{"formula": "CaLaGa3O7", "sg": "P2_1", "xc": "r2SCAN", "shortest Ga–O distance [Å]": 1.80, "shortest Ca–O distance [Å]": 2.35, "shortest La–O distance [Å]": 2.41}
{"formula": "Ga4Al3P3Sb4", "sg": "R3m", "case": "+4.5% shear strain between [0001] and [1-100]", "xc": "HSE06", "computed smallest valence-to-conduction band gap at the same k-point [eV]": 0.185, "elastic strain energy [meV per atom]": 5.928, "shear stress [GPa]": 1.684}
{"formula": "CuNbF6", "sg": "R-3", "xc": "HSE06", "computed minimum direct energy gap [eV]": 1.96, "computed E_g^SOC [eV]": 1.92}
{"formula": "CoTa2F12", "sg": "P-1", "xc": "r2SCAN+U+rVV10", "mean Bader charge on cobalt atoms [e]": 1.61, "mean Bader charge on tantalum atoms [e]": 3.28, "mean Bader charge on fluorine atoms [e]": -0.68}
{"formula": "Au2Al3", "sg": "P-3m1", "xc": "PET-OMAD-S (machine-learned potential)", "C11 [GPa]": 143.2, "C12 [GPa]": 107.0, "C13 [GPa]": 69.56, "C33 [GPa]": 129.1, "C44 [GPa]": 2.59}
{"formula": "LaAgZn2", "sg": "Cmcm", "xc": "r2SCAN", "formation energy [eV per atom]": -0.33}
{"formula": "Hg4SnTe4Se", "sg": "Cm", "xc": "HSEsol", "computed bandgap energy [eV]": 0.75}
{"formula": "SrRh2F11", "sg": "I4/mcm", "xc": "r2SCAN", "band gap pressure coefficient [meV/GPa]": -6.5, "computed change in band gap per unit volumetric strain [eV]": 0.31, "computed direct band gap deformation potential ∂E_g,dir/∂ln V [eV]": 0.21, "logarithmic volume derivative of the magnetic moment": 0.03, "bulk modulus [GPa]": 47.9}
{"formula": "Pt5Pd2Zn", "sg": "Pbam", "case": "Mn substituting for Pt (site 3 of 3), 5% Mn", "xc": "r2SCAN", "a-axis lattice constant [Å]": 5.518, "unit-cell parameter b [Å]": 11.05, "c lattice constant [Å]": 3.915, "average nearest-neighbor distance at the 12-coordinate dopant site [Å]": 2.756, "relative change in volume per atom [%]": -0.134}
{"formula": "YNiCuAl", "sg": "R3m", "xc": "r2SCAN", "mean Bader charge on yttrium atoms [e]": 1.67, "mean Bader charge on nickel atoms [e]": -1.76, "mean Bader charge on copper atoms [e]": -1.26, "mean Bader charge on aluminum atoms [e]": 1.36}
{"formula": "β-AlGaO3/β-Al0.75In0.25GaO3 on β-AlGaO3(−201)", "xc": "a dielectric-dependent hybrid + SOC", "remark": "this method failed a lab check: barrier for holes", "VBO (β-AlGaO3 relative to β-Al0.75In0.25GaO3) [eV]": -0.315}
{"formula": "NaLiPtO3", "sg": "P2_1/m", "xc": "HSE06", "computed bandgap energy [eV]": 3.30}
{"formula": "La4AgZn3", "sg": "P4/mmm", "xc": "r2SCAN", "magnetic moment per atom [μ_B/atom]": 0.05}
{"formula": "YTiFe4", "sg": "F-43m", "xc": "r2SCAN", "Y 4d PDOS at E_F (states/eV/Y atom)": 0.22, "Ti 3d PDOS at E_F (states/eV/Ti atom)": 0.26, "Fe 3d PDOS at E_F (states/eV/Fe atom)": 0.31}
{"formula": "InSb2Te4(0001) slab", "sg": "R-3m", "case": "outermost layer Te, subsurface Sb", "xc": "r2SCAN+rVV10", "cleavage energy E_cl [meV/Å^2]": 21.8, "scalar surface stress ½ Tr f (positive if tensile) [N/m]": 0.2}
{"formula": "Rb5TcO4F2", "sg": "Amm2", "xc": "r2SCAN shifted to the HSE06 gap", "long-wavelength refractive index": 1.64, "high-frequency dielectric constant ε_∞": 2.69, "589 nm refractive index": 1.68, "long-wavelength refractive-index anisotropy": 0.023, "birefringence at 589 nm": 0.034, "direct-transition absorption onset at α = 1 × 10⁴ cm⁻¹ [eV]": 2.85}